Computed values

With Meep, on r2SCAN, we obtain for PrPtIn in P-62m (gap: HSE06) a mask's difference in best focus between two pitches of 11.2 nm and a contrast of the mask's dense lines of 94.0 %.
Calculations on As3Te2 in R-3m (gap: HSE06) with Meep, on r2SCAN+rVV10 yield a mask's difference in best focus between two pitches of 15.7 nm and a contrast of the mask's dense lines of 93.8 %.
Calculations on Ta3Bi in #223 (gap: HSE06) with an index that was given by hand (remark: with an index that was given by hand) yield a mask's difference in best focus between two pitches of 6.0 nm, a thickness for an optical density of 3 at 193 nm of 55 nm, a contrast of the mask's dense lines of 95.7 %, a film's refractive index n at 193 nm of 1.84 and a film's extinction coefficient k at 193 nm of 1.95.